{"formula": "Cu3Ru4O12 (copper ruthenium oxide)", "sg": "Im-3", "xc": "r²SCAN+U", "reflectance (450 nm) [%]": 35, "reflectance (550 nm) [%]": 31, "reflectance (633 nm) [%]": 31, "reflectance (650 nm) [%]": 31}
{"formula": "RuPd2NiGe2 (ruthenium palladium nickel germanide)", "sg": "P42/nmc", "case": "(0 0 1) slab, 19.1 Å slab", "xc": "r²SCAN", "density of states within about 0.2 eV of the Fermi level [states/eV per atom]": 0.828}
{"formula": "Y4N2Se2S", "sg": "C2/m", "xc": "r²SCAN", "field gradient Vzz (S) [×10²¹ V/m²]": -2.50, "field gradient's asymmetry (S)": 0.85, "quadrupole coupling size (S) [MHz]": 4.20, "highest NQR line (S) [MHz]": 2.34}
{"formula": "BaFe2Ga9 intermetallic", "sg": "P6/mmm", "xc": "r²SCAN", "states at the Fermi level [per eV per atom]": 0.19}
{"formula": "ScRuAl2 intermetallic", "sg": "P21/m", "xc": "r²SCAN", "shear modulus [GPa]": 50.6, "Young's modulus [GPa]": 133, "Poisson ratio": 0.31, "density [g/cm³]": 4.97, "hydrostatic bulk modulus [GPa]": 117, "universal anisotropy index": 1.1}
{"formula": "PtSeTe on HfSe2", "xc": "r²SCAN+rVV10 with HSE06 band edges", "remark": "unreliable, as it has next to no gap; this method failed a lab check: barrier for holes", "hole barrier from the lower sheet into the upper [eV]": -0.930}
{"formula": "NiPt intermetallic", "sg": "Cmcm", "xc": "r²SCAN", "unscreened plasma energy of free electrons [eV]": 5.84, "least unscreened plasma energy over polarisations [eV]": 4.98, "plasmonic quality −ε1/ε2 at 633 nm": 0.31, "sunlight absorbed by an opaque piece [%]": 30, "daylight through a 10 nm film [%]": 17, "width of hyperbolic range [eV]": 0.00}
{"formula": "AgRb2GaF6 (silver rubidium gallium fluoride)", "sg": "P-3m1", "xc": "r²SCAN", "formation energy [eV/atom]": -2.63}
{"formula": "BaZn3Al2 intermetallic", "sg": "Cmmm", "xc": "r²SCAN", "computed band gap [eV]": 0.00}
{"formula": "Zn3WN4", "sg": "I-42m", "xc": "r²SCAN", "strongest infrared line [cm-1]": 702, "strongest infrared line's intensity [km/mol]": 3778, "total infrared intensity [km/mol]": 8136, "highest polar longitudinal frequency [cm-1]": 824}
{"formula": "AsF5", "sg": "I4/m", "case": "vacancy on the fluorine sublattice, Wyck. 8h, x/a = 0.07, y/b = 0.26, z/c = 0, allowed chemical potentials that minimize the defect's E_f", "xc": "r²SCAN+rVV10 with HSE06 band edges", "remark": "By its imaginary polar vibration the perfect crystal would distort at 0 K, and these numbers are for the undistorted form", "formation energy with Fermi level at valence band top (charge +1) [eV]": -2.77, "formation energy with Fermi level at valence band top (charge 0) [eV]": 1.49, "formation energy with Fermi level at valence band top (charge -1) [eV]": 6.01}
{"formula": "CaIrInSn", "sg": "C2/m", "xc": "HSE06", "computed band gap [eV]": 0.00}
{"formula": "CoCl3F4", "sg": "P-1", "xc": "r²SCAN+U+rVV10", "states at the Fermi level per eV per atom of its element (Co 3d)": 0.090, "states at the Fermi level per eV per atom of its element (Cl 3p)": 0.39, "states at the Fermi level per eV per atom of its element (F 2p)": 0.062}
{"formula": "Ti2V2C3", "sg": "C2/m", "xc": "r²SCAN", "shear modulus [GPa]": 135, "Young's modulus [GPa]": 336, "Poisson ratio": 0.24, "density [g/cm³]": 5.14, "hydrostatic bulk modulus [GPa]": 218, "universal anisotropy index": 0.11}
{"formula": "BeGeN2", "sg": "I-42d", "case": "antisite germanium on the nitrogen sublattice", "xc": "HSE06", "transition level above valence band (+3/+2) [eV]": 0.96, "transition level below conduction band (+3/+2) [eV]": 3.50, "transition level above valence band (+2/+1) [eV]": 1.04, "transition level below conduction band (+2/+1) [eV]": 3.42, "transition level above valence band (+1/0) [eV]": 1.88, "transition level below conduction band (+1/0) [eV]": 2.58}
{"formula": "RbVN2 (rubidium vanadium nitride)", "sg": "Fd-3m", "case": "niobium at the vanadium position, 6.25% Nb doping", "xc": "DSH", "remark": "doubtful: the k-mesh, or the interpolation on it, may be too coarse", "computed widest gap near the Fermi level [eV]": 1.444, "computed gap between filled and empty levels [eV]": 1.444}
{"formula": "Nb2RuMo intermetallic", "sg": "C2/m", "xc": "LDA (VWN)", "density of states within about 0.2 eV of the Fermi level [states/eV per atom]": 0.750, "mean Fermi velocity [10⁵ m/s]": 5.234}
{"formula": "LiO3", "sg": "Imm2", "case": "(100) surface, 8.2 Å film", "xc": "PBEsol", "density of states within about 0.2 eV of the Fermi level [states/eV per atom]": 0.400}
{"formula": "Ba2PdZn3 intermetallic", "sg": "Fmmm", "xc": "r²SCAN", "plasma frequency [eV]": 3.81, "rms Fermi velocity [×10⁵ m/s]": 5.31, "resistivity times mean free path [×10⁻¹⁶ Ω m²]": 19.4, "lowest plasma frequency [eV]": 3.37, "highest plasma frequency [eV]": 4.02, "resistivity times mean free path along best axis [×10⁻¹⁶ Ω m²]": 18.3}
{"formula": "CuZn5 intermetallic", "sg": "Pmma", "xc": "r²SCAN", "interband ε2 (0.5 eV)": 61, "interband ε2 (0.75 eV)": 19, "interband ε2 (1 eV)": 7.4, "interband ε2 (1.25 eV)": 5.6, "interband ε2 (1.5 eV)": 15, "interband ε2 (2 eV)": 44}
{"formula": "Hf2Ti2N3", "sg": "C2/m", "xc": "r²SCAN", "remark": "metallic, and in good metals electrons carry most of the heat", "bulk over shear modulus": 1.68, "longitudinal sound speed [km/s]": 6.52, "transverse sound speed [km/s]": 3.76, "mean sound speed [km/s]": 4.17, "Debye temperature [K]": 542, "minimum lattice thermal conductivity [W/(m K)]": 1.5}
{"formula": "MgZnPdO4 (magnesium zinc palladium oxide)", "sg": "Imma", "case": "temp. 300 K", "xc": "r²SCAN", "frequency below which heat is carried (50%) [cm-1]": 68, "frequency below which heat is carried (90%) [cm-1]": 198}
{"formula": "PrBi7Ti6O24", "sg": "P1", "xc": "r²SCAN", "density [g/cm³]": 7.71, "energy above competing phases [meV/atom]": -6}
{"formula": "TiO2", "sg": "P2/m", "xc": "r²SCAN", "net magnetic moment [μB/atom]": 0.00}